First-principles data

r2SCAN+rVV10 gives Y2C electride a crystal density of 4.58 g/cc.
r2SCAN+rVV10 predicts that Sr2ZnGeSi2 (Pmm2) has a crystal density of 4.38 g/cc, an energy relative to competing phases of 18 meV per atom, a cohesive energy E_c of 3.75 eV/atom and a DOS at E_F of 0.34 per eV per atom.